Computed values

| compound | symmetry | case | method | result |
|---|---|---|---|---|
| Sc5Sb4S | I4/m | - | r2SCAN+rVV10, with independent particles | k (film, λ = 248 nm) 1.95; index of refraction of the film at 248 nm 1.87 |
| BaEuZn2O2Se2 | P3m1 | - | HSE06 hybrid DFT | calculated electronic band gap 0.82 eV |
| Ba3Rh2Zn4 | C2/m | - | r2SCAN meta-GGA | calculated electronic band gap 0.00 eV |
| LaAg2Al5 | Immm | - | r2SCAN meta-GGA | Bader partial charge averaged over La sites 1.46 e; Bader partial charge averaged over Ag sites -2.24 e; Bader partial charge averaged over Al sites 0.60 e |
| InGaF6 | R-3 | Ga/In site exchange, charge: 0 | r2SCAN meta-GGA | energy cost of swapping two nearby atoms 0.40 eV |
| CaFeCoSi2 | I-4m2 | - | r2SCAN meta-GGA | net magnetization 0.00 μB per atom |
| TiPt2CuAl2 | P2/m | Ag_Pt center (12-fold site), 1 out of 12 | SOGGA | D(E) averaged from about 0.4 eV below to about 0.4 eV above EF 0.477 states/eV per atom |
| LaFCl2 | R3m | at 8 GPa | optB86b-vdW | calculated minimum direct energy gap 4.172 eV |
| Y11Ni4Al9 | Cmmm | - | r2SCAN meta-GGA | G 42.5 GPa; elastic modulus (E) 107 GPa; Poisson coefficient 0.26; mass per unit volume 4.67 g/cm3; bulk modulus B 73.5 GPa; elastic anisotropy index Aᵁ 0.29 |
| ZnBeO2 | I-42d | (110) slab | r2SCAN meta-GGA | E_surf 1.32 J/m^2 |
| LiBaUTe3 | Cmcm | - | r2SCAN+rVV10 | Vzz at the Li nucleus -0.03 ×10²¹ V/m²; Vzz at the Ba nucleus -3.15 ×10²¹ V/m²; quadrupole asymmetry parameter for barium 0.43; unsigned quadrupole coupling constant (QCC) of Ba 18.0 MHz; highest Ba NQR frequency 9.28 MHz |
| PbOsF6 | R-3 | - | GGA-PBEsol | atomic volume 13.3 Å3/atom |
| Cs2ZnI4 (dicesium zinc tetraiodide) | P21/m | - | GGA-PBEsol | calculated electronic band gap 3.06 eV |
| CdZn2Se3 | Cc | - | r2SCAN+rVV10 | elastic stiffness constant C11 101 GPa; elastic stiffness constant C12 47.8 GPa; elastic stiffness constant C13 39.9 GPa; elastic stiffness constant C22 102 GPa; elastic stiffness constant C23 40.5 GPa; elastic stiffness constant C33 105 GPa |
| LiN3 | C2/m | interstitial H | r2SCAN with HSE06 band edges | no. of unpaired e⁻ (charge +1) 0.00; no. of unpaired e⁻ (charge 0) 1; no. of unpaired e⁻ (charge -1) 0.00 |
| Al(OH)2Br·2H2O | C2/c | - | r2SCAN+rVV10 | electron effective mass for density of states calculations 0.44 m₀; electron effective density of states (Nc) at room temperature 7.3e+18 per cm³; gap to the next-higher conduction band 2.31 eV; mh 15 m₀; hole DOS mass mdh 15 m₀; effective DOS Nv (T = 300 K) 1.4e+21 per cm³ |